Calculated properties

When CrGa (P21) is calculated with MACE-MPA-0 (machine-learned potential), the volume of the unit cell (Z = 4) is 112.6 Å³.

When CaHg2F6 (P-62m) is calculated with r²SCAN+rVV10, the conventional cell volume (9 atoms) is 111.1 Å³.